First-principles data

1. tetragonal AgCuAl₂S₄ (space group I4̄2m, no. 121), missing silver atom (VAg), defect formation energy minimized over growth conditions: r²SCAN with HSE06 band edges energy of defect formation with the Fermi level at the gap centre -0.48 eV